DFT results

crystal, space group, theory, result
orthorhombic ordered Cs0.5K0.5CuTe0.5S0.5, #59, r2SCAN, conventional cell volume 410.6 Å³; number of atoms in the cell 12
Ru4Pd4Sb3As, P-43m, PET-OMAD-S (machine-learned potential), conventional cell volume 210.2 Å³; number of formula units Z 1
orthorhombic AcRu2Ge2, #70, r2SCAN, conventional cell volume (Z = 8) 830.4 Å³; volume per atom 20.76 Å³
rhombohedral ordered GaTe0.25Se0.25S0.5, #160, r2SCAN+D3(BJ), "conventional cell volume (hexagonal axes, 24 atoms) 586.6 Å³"